Simulation summary

According to r2SCAN with HSE06 band edges, v_{Zr} in Zr3SiO8 [I-42m, no. 121] (Wyckoff position 4d (0, 0.5, 0.25)) (remark: further charges may be stable) has a transition level ε(+1/0) measured from the VBM of 1.47 eV, a transition level ε(+1/0) measured down from the CBM of 4.19 eV, a transition level ε(0/−1) measured from the VBM of 1.67 eV, a transition level ε(0/−1) measured down from the CBM of 3.99 eV, a transition level ε(−1/−3) measured from the VBM of 1.69 eV and a transition level ε(−1/−3) measured down from the CBM of 3.96 eV.